trigonal Ba3 Mn1 O8 Ti2 (P-3m1) by r2SCAN + SOC -> spin magnetisation 0.26 T
In2Si2O7 (C2/m), Cl on O's site, site 2c at 0 0 0.5, in the growth that favours it most by r2SCAN with HSE06 band edges (remark: further charges may be stable) -> formation energy with Fermi level in mid gap 1.57 eV